PET-OMat-S (machine-learned potential) run on 4H diamond (carbon) (P63/mmc) finished: cell volume V = 45.76 Å³, number of atoms in the cell = 8
revPBE+D3 run on orthorhombic lanthanum iron oxide finished: volume of the conventional unit cell = 244.0 Å³, number of atoms in the cell = 20
r2SCAN meta-GGA run on Cu2HgTiSe4 (I-42m) finished: volume of the unit cell = 374.1 Å³, number of atoms in the cell = 16, volume per atom = 23.38 Å³
r²SCAN+rVV10 run on MgBr2 (magnesium dibromide) (R-3m) finished: unit cell volume (hexagonal axes) = 239.1 Å³, number of formula units Z = 3
r²SCAN+D3(BJ) run on NbPt2S3Se3 (P3m1) finished: unit cell volume (9 atoms) = 183.5 Å³, volume per atom = 20.39 Å³
r2SCAN meta-GGA run on Mg3Al13O2 (P4mm) finished: volume of the conventional unit cell = 541.4 Å³, number of formula units Z = 2
DFT (PBE) run on BiScAl2O6 (R3) finished: cell volume V (hexagonal axes) = 321.9 Å³, number of atoms in the cell = 30
r2SCAN meta-GGA run on LaIrSi (I41md) finished: unit cell volume = 261.5 Å³, number of formula units Z = 4, volume per atom = 21.79 Å³